Computed values

Calculations on FeSbO2At (space group P21/m) with r2SCAN+rVV10 yield an energy above the convex hull of 201 meV atom⁻¹, a ρ of 6.44 g/cc and a formation energy with SOC of -0.932 eV/atom.
Calculations on CuMgZnF6 (space group P42nm, no. 102) with r2SCAN+U yield an energy above the convex hull of 15 meV atom⁻¹ and a ρ of 4.42 g/cc.
Calculations on Tl2NpBr2Cl4 (space group C2/m, no. 12) with r2SCAN+U yield an energy above the convex hull of 8 meV atom⁻¹ and a ρ of 5.31 g/cc.
Calculations on Li2O2 (space group Pnma, no. 62) with r2SCAN yield an energy above the convex hull of 15 meV atom⁻¹, an atomisation energy per atom of 3.72 eV/atom and a ρ of 2.37 g/cc. When Li2O2 (hexagonal, P63/mmc) is measured, the density is 2.31 g/cm³ (298 K).